First-principles data

| compound | space group | system | theory | average DOS within approximately ±0.4 eV of the Fermi level [states/eV per atom] |
|---|---|---|---|---|
| TaNb4N5 | Amm2 | Zr substituting for Nb (site 1 of 4), 25% Zr | PBEsol | 0.289 |